First-principles data

Compound, Symmetry, Case, Method, Share of the lattice thermal conductivity that is tunnelling between modes at 300 K by the Boltzmann equation in a learned potential [%], Share of the heat-carrying phonons' scattering that is by four-phonon collisions at 300 K by the Boltzmann equation in a learned potential [%], Free path beyond which half of the heat is carried at 300 K by the Boltzmann equation in a learned potential [nm], Lattice thermal conductivity along a at 300 K by the Boltzmann equation in a learned potential [W/(m K)], Lattice thermal conductivity along b at 300 K by the Boltzmann equation in a learned potential [W/(m K)], Lattice thermal conductivity along c at 300 K by the Boltzmann equation in a learned potential [W/(m K)]
BiAlHfO5, P-1, temperature: 300, "Boltzmann equation in PET-MAD, on a structure that the potential relaxed and DFT didn't", 13.10, 8.8, 22.0, 3.07, 2.97, 2.62
CuBe2BS4, I-42m, temperature: 300, "Boltzmann equation in PET-MAD, on a structure that the potential relaxed and DFT didn't", 1.09, 7.7, 187.5, 18.85, 18.85, 18.80